When Tl3Sc2PuTe6 in C2/m is calculated with r²SCAN+rVV10, the hull distance is 4 meV atom⁻¹, the cohesive energy (E$_{coh}$) is 3.91 eV atom⁻¹, the mass density is 7.28 g/cm3 and the formation energy with SOC is -1.018 eV atom⁻¹.